Calculated properties

chalcophanite (ZnMn3O7·3H2O)
functional: r2SCAN+U+rVV10
site moments (Mn): 2.61 μB

NpRbF6 (R-3)
functional: r2SCAN+U
site moments (Np): 1.78 μB

Cu2Mn3O8 (C2)
functional: r2SCAN+U
site moments (Cu): -0.69 μB

PtCo6Sc12 (Im-3)
functional: DFT (r2SCAN)
site moments (Sc): 0.17 μB
site moments (Co): -0.83 μB

KNa2PuBr6 (R3)
functional: r2SCAN+rVV10
site moments (Pu): 4.81 μB

Bi2PdY6 (P-62m)
functional: r2SCAN+rVV10
site moments (Pd): 0.10 μB
site moments (Bi): -0.03 μB

MnLi2P2O7 (P21/c)
functional: r2SCAN+U
site moments (Mn): 4.27 μB

Rh6Mn5Ti (Cmmm)
functional: DFT (r2SCAN)
site moments (Ti): -0.23 μB